Calculated properties

| compound | space group | theory | volume of the conventional unit cell [Å³] | number of formula units Z | volume per atom [Å³] |
|---|---|---|---|---|---|
| tetragonal CaAuAg$_{3}$ | I4mm | r²SCAN | 214.8 | 2 | 21.48 |